Task: estimate the DFT (LDA) result for Zr2MoPd (No. 225).
Answer: volume per atom 17.5 Å³/atom